tetragonal PbTiO3 (space group P4mm, tetragonal)
functional: r2SCAN0
E_f: -2.56 eV atom⁻¹
measured: formation enthalpy = -1198.7 kJ/mol (macedonite, 298.15 K)

copper vanadium oxide CuVO4 (space group Imma, orthorhombic)
functional: HSE06
ε_inf: 6.48
n: 2.55
optical birefringence: 1.198
below-gap reflectance: 0.190
electronic polarizability volume: 9.80 Å³ per formula unit